First-principles data

According to vdW-DF3-opt2, hcp Mg (P63/mmc) (remark: the same as without the splitting, since it has no polar mode) has a highest phonon at Γ with LO-TO splitting of 244 cm⁻¹.

At the HSE06+D3 level, rutile tin(IV) oxide (No. 136) shows a highest phonon at Γ with LO-TO splitting of 797 cm⁻¹.

At the r2SCAN+D4 level, K3YF6 (P21/c) shows a highest phonon at Γ with LO-TO splitting of 473 cm⁻¹.

At the revTPSS level, Ti3AlC2 (P63/mmc) (remark: the same as without the splitting, since it is a metal in revTPSS) shows a highest phonon at Γ with LO-TO splitting of 671 cm⁻¹.

At the revPBE level, anti-ReO3 tricopper nitride shows a highest phonon at Γ with LO-TO splitting of 614 cm⁻¹ and a LO phonon at Γ of 614 cm⁻¹.